{"compound": "trigonal YGaN₂", "space_group": "P3m1", "method": "DFT-LDA", "E_form [eV atom⁻¹]": -1.1}
{"compound": "Σ7(213̄0) zirconium bicrystal with both Be and Ni at the interface", "method": "PBE", "γGB [J m-2]": -0.452, "segregation energy E_seg [eV per solute]": -1.37, "grain-boundary expansion eGB [Å]": 0.496}
{"compound": "hexagonal germanium(II) iodide (GeI₂)", "space_group": "P6₃mc", "method": "r2SCAN+rVV10", "D_calc [g/cm^3]": 5.08, "energy above the convex hull of competing phases [meV per atom]": -42, "atomization energy per atom [eV atom⁻¹]": 2.63, "expt.": "GeI2 (P-3m1): cohesive energy = 2.31 eV per atom (heats of formation)"}
{"compound": "orthorhombic ordered Si₀.₅Ge₀.₅", "space_group": "Ama2", "system": "under +3% shear between [001] and [010]", "method": "DFT-LDA", "lowest optical phonon frequency at Γ (imaginary shown as negative) [cm^-1]": 70.85}